Computed values

## PbSrSiO5 [C2/c]
r2SCAN results
mass density: 6.09 g/cm3
cohesive energy (E_coh): 5.29 eV/atom

## ScEuGe [I4/mmm]
r2SCAN results
average volume per atom: 26 Å^3/atom

## NiFr2H6 [Fm-3m]
r2SCAN results
E_hull: 0.0 meV per atom
mass density: 4.72 g/cm3
E_form (SOC): -0.234 eV/atom

## UScMg2N4 [P2/m]
r2SCAN shifted to the HSE06 gap results
computed absorption edge offset above E_g: 0.16 eV
optical absorption edge at 10 μm⁻¹ (direct transitions only): 3.15 eV
direct contribution to the absorption coefficient at 589 nm: 0.00 per μm
ideal solar cell efficiency for a 0.5 μm thick absorber with direct absorption only: 6.7 %

## Sn3Cu8 [C2/m]
PBEsol results
heat of formation: 0.0 eV/atom

## ScSbTe3 [Pnma], at T = 600 K
r2SCAN+rVV10 results
third-order anharmonic force in classically sampled thermal configurations as a percent of the harmonic force: 29
four-phonon share of heat-carrying phonon scattering in per cent: 21
coherence contribution to lattice thermal conductivity in percent: 18

## MgCaRb2F6 [Fm-3m]
PBEsol results
remark: doubtful
harmonic mean of the directional hole effective masses: 3.159 m₀

## MnZr2Sc [I4/mmm]
r2SCAN results
G: 27.1 GPa
E-modulus: 72.3 GPa
Poisson coefficient: 0.34
mass density: 5.49 g/cm3
bulk modulus: 73.6 GPa
A^U: 4.6

## GaNiCsF6 [Imma]
HSE06 results
magnitude of the largest Ni magnetic moment within atomic spheres: 1.76 μ_B

## In4Au3La [P4/mmm]
r2SCAN results
TCR at 300 K: 0.34 % per K
electrical resistivity at 77 K: 4.8 μΩ·cm
ρ_wire (8 nm, 300 K, best of three axes): 29 μΩ·cm
current-weighted MFP at 300 K: 7.1 nm
transport relaxation time τ_tr (Drude model, 300 K): 7.7 fs
κ_e (Wiedemann–Franz, 300 K): 34 W/(m K)

## Sn7ZrO16 [P2/m]
HSE06 results
net spin moment: 0.0 μB/atom

## Ru2GeAs [Pmc2_1]
HSE06 results
computed electronic band gap: 0.0 eV

## CdAuLa [P-62m]
r2SCAN results
bulk modulus B_0: 74 GPa

## Ge5S3Se6Te [P3m1]
HSE06 results
computed electronic band gap: 0.0 eV

## Ba6Ge2NF [P2_1/c]
r2SCAN + spin-orbit coupling results
remark: The undoped crystal's own electrons and holes change the coefficient by 10 μV/K or more up to 10¹⁸ per cm³ at 600 K and up to 10¹⁹ at 900 K, and the second set's often at heavier doping and lower temperature too. Those values hang on the gap, and on giving electrons and holes the same relaxation time. r2SCAN usually makes a gap too narrow. HSE06 gives these bands a gap of 0.78 eV
smallest principal value of intrinsic σ/τ at 300 K: 1.3e-05 ×10¹⁸ per Ω m s
smallest principal value of intrinsic σ/τ at 600 K: 0.016 ×10¹⁸ per Ω m s
smallest principal value of intrinsic σ/τ at 900 K: 0.22 ×10¹⁸ per Ω m s

## Sn2Ni2VY [Pmn2_1]
r2SCAN results
average net Bader charge per Y atom: 1.61 e
average net Bader charge per V atom: 1.07 e
average net Bader charge per Ni atom: -1.01 e
average net Bader charge per Sn atom: -0.33 e

## MgLuKTe3 [Cmcm]
r2SCAN+rVV10 results
3p-projected electron count per K site in the occupied bands: 6.0
band center ε_3p − E_VBM of occupied K states: -13.88 eV
5d-projected electron count per Lu site in the occupied bands: 1.9
4f-projected electron count per Lu site in the occupied bands: 14
band center ε_4f − E_VBM of occupied Lu states: -4.95 eV
5s-projected electron count per Te site in the occupied bands: 1.8

## magnesium cyanamide [R-3m], at 12 GPa
r2SCAN results
volume change: -9.405 %

## RuCoMn2Y2Ge4 [C222]
MACE-MPA-0 (machine-learned potential) results
bulk modulus B_0: 113 GPa

## Sn3Ir2 [C2/c]
r2SCAN results
average net Bader charge per Ir atom: -1.11 e
average net Bader charge per Sn atom: 0.74 e

## ordered W0.75Mo0.25 [Pm-3n]
r2SCAN results
average volume per atom: 16 Å^3/atom

## CaCoGa [P4/nmm]
r2SCAN results
stiffness coefficient c11: 135 GPa
stiffness coefficient c12: 2.4 GPa
stiffness coefficient c13: 28.6 GPa
stiffness coefficient c33: 82.5 GPa
stiffness coefficient c44: 29.8 GPa
stiffness coefficient c66: 39.0 GPa

## ZrHfON2 [I4mm]
r2SCAN results
remark: without LO-TO splitting
highest phonon wavenumber at q = 0 (without LO–TO splitting): 777 1/cm

## NiInC [P-1]
r2SCAN results
net spin moment: 0.0 μB/atom